{"formula": "Pm-3m YMg(110) on Pn-3m Cu2O(110)", "xc": "r²SCAN+rVV10", "minimum atom–atom distance between film and substrate [Å]": 2.07, "interface dipole barrier [eV]": 0.15}
{"formula": "R32 Ni3Se2 (10-11)/P2_1/c As2Se3 (010)", "xc": "r²SCAN+rVV10", "minimum atom–atom distance between film and substrate [Å]": 2.42, "interface dipole barrier [eV]": 0.14}
{"formula": "Fm-3m CoSi2 (111)/C2/c LuNbO4 (110), coincidence cell 3", "xc": "r²SCAN+rVV10", "minimum atom–atom distance between film and substrate [Å]": 1.75, "interface dipole barrier [eV]": 2.46}
{"formula": "Pm-3m ScPd3 (100)/F-43m BN (100)", "xc": "r²SCAN+rVV10", "minimum atom–atom distance between film and substrate [Å]": 2.03, "interface dipole barrier [eV]": -3.00}
{"formula": "P2_1/c Pd7Se2 (001)/P4/nmm LaCuOS (001)", "xc": "r²SCAN+rVV10", "minimum atom–atom distance between film and substrate [Å]": 2.41, "interface dipole barrier [eV]": 0.938}
{"formula": "Fd-3m MgAl2O4 (100)/F-43m GaAs (100), coincidence cell 2", "xc": "r²SCAN+rVV10", "minimum atom–atom distance between film and substrate [Å]": 1.91, "interface dipole barrier [eV]": 0.998}
{"formula": "Fm-3m Cu (111)/P-3c1 Mg4Nb2O9 (0001)", "xc": "r²SCAN+rVV10", "minimum atom–atom distance between film and substrate [Å]": 2.47, "interface dipole barrier [eV]": 1.50}
{"formula": "P63/mmc Zr2InN(0001) on R-3m Bi2Te3(0001)", "xc": "r²SCAN+rVV10", "minimum atom–atom distance between film and substrate [Å]": 2.76}
{"formula": "I4_1md NbP (001)/P2_1/c HfO2 (11-1)", "xc": "r²SCAN+rVV10", "minimum atom–atom distance between film and substrate [Å]": 2.14}
{"formula": "Pm-3m SrTl (100)/P-31m BaSb2O6 (10-11)", "xc": "r²SCAN+rVV10", "minimum atom–atom distance between film and substrate [Å]": 2.30, "interface dipole barrier [eV]": -0.855}
{"formula": "P-6m2 ZrTe (10-10)/R-3m CuCrO2 (1-102)", "xc": "r²SCAN+rVV10", "minimum atom–atom distance between film and substrate [Å]": 3.05}
{"formula": "Pnma SrNbO3 (100)/R-3m RbLaSe2 (10-14)", "xc": "r²SCAN+rVV10", "minimum atom–atom distance between film and substrate [Å]": 2.32, "interface dipole barrier [eV]": 1.45}